Simulation summary

crystal	symmetry	functional	remark	result
Pb2ScNbO6	P4/mmm	DFT-PBE	-	unit cell volume 138.7 Å³; number of atoms in the cell 10
orthorhombic Co₆Al₅Si	Cmmm, No. 65	DFT-r2SCAN	-	cell volume V 268.8 Å³; number of formula units Z 2
Y6ScAlN8	P2/m	DFT-PBEsol	-	unit-cell volume 211.1 Å³; number of atoms in the cell 16
trigonal HgZnS₂	P3m1, No. 156	DFT-PBEsol	-	unit-cell volume 88.82 Å³; number of atoms in the cell 4; volume per atom 22.20 Å³
tetragonal YHfGa₆	P4/mmm, No. 123	PET-OMat-S (machine-learned potential)	-	conventional cell volume (8 atoms) 148.8 Å³
monoclinic C₂H₈CdI₂N₄Te₂	P2₁/c, No. 14	rVV10	-	cell volume V 1355 Å³; number of formula units Z 4
monoclinic LiPb₇Sn₈Te₁₆	Cm, No. 8	HSEsol	-	cell volume 2026 Å³; number of formula units Z 2
monoclinic Ag₂CO₃	-	DFT-r2SCAN	-	unit cell volume (12 atoms) 150.1 Å³
tetragonal Nb₃Mo₅	P4/mmm, No. 123	DFT-PBEsol	-	unit cell volume (8 atoms) 128.5 Å³
tetragonal Cs₂BaCdAs₂	I4mm, No. 107	SevenNet-0 (machine-learned potential)	doubtful: it relaxed to a cell whose proportions differ from the given one's by over 8%	volume of the unit cell 1911 Å³; number of atoms in the cell 48
rhombohedral MnPbSTe	R3m, No. 160	MACE-MPA-0 (machine-learned potential)	not the ground state; doubtful: it relaxed to a cell whose proportions differ from the given one's by over 8%	unit cell volume (hexagonal axes) 304.4 Å³; number of atoms in the cell 12
monoclinic Si₂CO₂	C2, No. 5	r2SCAN+rVV10	-	unit cell volume (Z = 8) 452.0 Å³
orthorhombic BaCa₂Sb₂	Cmc2₁, No. 36	MACE-MPA-0 (machine-learned potential)	-	unit cell volume 730.8 Å³; number of atoms in the cell 20; volume per atom 36.54 Å³
PbZnF6	R-3	r2SCAN+rVV10	-	unit cell volume (hexagonal axes) 317.0 Å³; number of atoms in the cell 24; volume per atom 13.21 Å³
triclinic CaGe₃₈TcTe₈Se₃₂	P1, No. 1	DFT-r2SCAN	-	unit-cell volume (Z = 1) 2038 Å³
hexagonal RbSc₂Ti₃N₆	P6₃/mmc, No. 194	DFT-r2SCAN	-	unit-cell volume 275.5 Å³; number of atoms in the cell 24; volume per atom 11.48 Å³
Ga2Al2AsBi3	P3m1	DFT-PBEsol	-	unit cell volume 236.2 Å³; number of atoms in the cell 8; volume per atom 29.52 Å³
γ-VH₂	-	vdW-DF-cx	-	unit cell volume 72.98 Å³; number of atoms in the cell 12
Ba24TiNb15O64	R3m	DFT-r2SCAN	-	cell volume V (hexagonal axes) 5429 Å³; number of atoms in the cell 312
monoclinic Cs₂Rh₂NiS₄	Cm, No. 8	DFT-r2SCAN	-	unit cell volume 918.4 Å³; number of formula units Z 4
tetragonal La₈InBi₅	I4̄, No. 82	r2SCAN+rVV10	-	unit cell volume 955.9 Å³; number of formula units Z 2
cubic ScTiW₄	F4̄3m, No. 216	DFT-PBEsol	-	cell volume (Z = 4) 418.2 Å³
tetragonal TiIrRhIn	I4̄m2, No. 119	DFT-PBEsol	-	cell volume 122.7 Å³; number of formula units Z 2
cubic Pb₂Si₃O₈	I4̄3m, No. 217	DFT-r2SCAN	-	unit cell volume 742.0 Å³; number of formula units Z 4